Computed values

tetragonal Ba2CaPbZr4O12 (No. 139); SevenNet-l3i5 (machine-learned potential); volume of the unit cell: 601.9 Å³; number of atoms in the cell: 40
monoclinic IrTeI (No. 12); vdW-DF3-opt2; unit cell volume (Z = 4): 327.8 Å³; volume per atom: 27.32 Å³